Computed values

[r2SCAN+rVV10] KMnTe2 (I-4m2): 3p orbital population per K atom (occupied states) = 6.0, DOS-weighted average of E − E_F over occupied K 3p states = -14.04 eV, 3d orbital population per Mn atom (occupied states) = 5.4, DOS-weighted average of E − E_F over occupied Mn 3d states = -3.19 eV, 5s orbital population per Te atom (occupied states) = 1.8, DOS-weighted average of E − E_F over occupied Te 5s states = -10.54 eV
[r2SCAN+rVV10 with HSE06 band edges] film of cubic InAs(111)A on trigonal Ge2Sb2Te5(0001): valence-band offset (InAs minus Ge2Sb2Te5) = 0.30 eV, conduction-band offset (InAs minus Ge2Sb2Te5) = 0.26 eV
[r2SCAN + spin-orbit coupling] Ca2Co3As4 (P-4m2): magnetization due to electron spin = 0.19 T
[r2SCAN with HSE06 band edges] MgHgSi2P4 (I-4), P vacancy, in the growth that favours it most (remark: further charges may be stable): defect formation energy of the +3 charge state for E_F at the valence band edge = 1.05 eV, defect formation energy of the +2 charge state for E_F at the valence band edge = 1.40 eV, defect formation energy of the +1 charge state for E_F at the valence band edge = 1.70 eV, defect formation energy of the 0 charge state for E_F at the valence band edge = 2.55 eV, defect formation energy of the -1 charge state for E_F at the valence band edge = 3.54 eV, defect formation energy of the -2 charge state for E_F at the valence band edge = 5.75 eV
[DFT (r2SCAN)] HfNi4Si2 (P42/mnm), Si-site Sn (SnSi), 1 in 8: substitution energy = 2.09 eV
[GW (G0W0 from r2SCAN)] Sr3In2As4 (C2/m), (110)-oriented surface, 12.1 Å film: calculated minimum direct band gap = 1.829 eV
[r2SCAN+rVV10] YCo2Ge2 (P4/nmm): calculated VBM–CBM gap = 0.00 eV
[r2SCAN+rVV10] NaCdInCl6 (P-31c): EFG V_zz (Na) = -0.056 ×10²¹ V/m², EFG asymmetry (Na) = 0.00, absolute value of the nuclear quadrupole coupling constant of sodium = 0.141 MHz, frequency of the uppermost Na NQR line = 0.071 MHz, EFG V_zz (Cd) = 1.30 ×10²¹ V/m², EFG asymmetry (Cd) = 0.00